r²SCAN gives As1 Hg1 K1 in P6_3/mmc, hexagonal a total magnetic moment of 0.00 μB/formula unit.

r²SCAN predicts that K2MnI6 in Fm-3m (remark: another spin order may be lower) has a total magnetic moment of 3.11 μB/formula unit.

r²SCAN gives Pt2CoNi3Cu6 in Cm (remark: another spin order may be lower) a total magnetic moment of 3.38 μB/formula unit.

LDA gives CaMn2SbBi in P3m1 a total magnetic moment of 0.02 μB/formula unit.

r2SCAN+U predicts that F6 Fe1 K1 Ni1 in Pmmm, orthorhombic has a total magnetic moment of 0.00 μB/formula unit.

r²SCAN gives Ag1 In1 Te3 Zn1 in Cm, monoclinic a total magnetic moment of 0.00 μB/formula unit.

r2SCAN-L gives Ga1 Mn1 Ni2 in I4/mmm, tetragonal a total magnetic moment of 4.17 μB/formula unit.

r²SCAN gives copper aluminum oxide (CuAlO2) in I-42d, tetragonal a total magnetic moment of 0.00 μB/formula unit.

r2SCAN+U gives Cs3 Ni1 O6 in C2, monoclinic a total magnetic moment of 0.00 μB/formula unit.

PBE predicts that B2 cobalt aluminide in Pm-3m, cubic has a total magnetic moment of 0.00 μB/formula unit.

r2SCAN+rVV10 predicts that Al1 Cl6 Fr3 in P2_1/c, monoclinic has a total magnetic moment of 0.00 μB/formula unit.

r²SCAN gives Hf5 Mn1 Ru4 in P4/mmm, tetragonal (remark: the magnetic order is undecided) a total magnetic moment of 0.12 μB/formula unit.